First-principles data

GaZn₂CuSr [#44] | r2SCAN | energy above the hull (EAH): 67 meV atom⁻¹ | cohesive energy: 2.56 eV per atom | electronic density of states at the Fermi level N(E_F): 0.48 per eV per atom | Sommerfeld constant without mass enhancement: 5.60 mJ/(mol K²) | mass per unit volume: 6.02 g/cm3